Task: estimate the PBEsol result for L10 FeNi.
Answer: magnetic moment per formula unit 3.30 μB

Task: estimate the HSE06 result for Cr2FeGaN in P4/mmm (remark: other calculations of this phase find no net moment).
Answer: magnetic moment per formula unit 7.97 μB

Q: What does PBE give for AlB2-type HoB2 (remark: 4f moments left out)?
A: The magnetic moment is 0.00 μB per formula unit.

Q: What does r2SCAN+rVV10 give for Cd2Cs2AsBr3 in P-4m2, #115?
A: The total magnetization is 0.00 μB per formula unit.

Q: What does r2SCAN+U give for UCuBa2O6 in I4/m, #87?
A: The total spin moment per formula unit is 0.00 μB.

Task: estimate the r2SCAN+rVV10 result for Rb2V2Br5Cl in Amm2 (remark: not the ground state).
Answer: total spin moment per formula unit 6.0 μB

Q: What does r2SCAN give for Ni3PtGe4 in P21/m?
A: The total magnetic moment is 0.00 μB per formula unit.

Q: What does r2SCAN give for AlIn3F6 in Immm, #71?
A: The total magnetic moment is 0.00 μB/formula unit.

Q: What does r2SCAN give for Nb5Ti3Ba2O12 in P4mm, #99?
A: The total spin moment is 0.00 μB per formula unit.

Q: What does r2SCAN give for Ta3Zr2MgC6 in P-3m1, #164?
A: The total magnetization is 0.00 μB per formula unit.

Q: What does r2SCAN+U+rVV10 give for Li7MgMn6Se7Br7 in P3?
A: The magnetic moment per formula unit is 0.00 μB.

Q: What does r2SCAN give for HgBa2S3 in Pnma, #62?
A: The total spin moment per formula unit is 0.00 μB.

Task: estimate the HSE06 result for Lu2CaO4 in Pnma, #62.
Answer: total magnetic moment 0.00 μB/formula unit

Q: What does r2SCAN give for WVS3Te in P3m1, #156 (remark: another spin order may be lower)?
A: The magnetic moment is 0.89 μB per formula unit.

Q: What does r2SCAN give for PdRhSrAs2 in I-4m2, #119?
A: The magnetic moment per formula unit is 0.00 μB.

Q: What does r2SCAN give for Au3NiSc4 in P4/mmm, #123?
A: The magnetic moment per formula unit is 0.00 μB.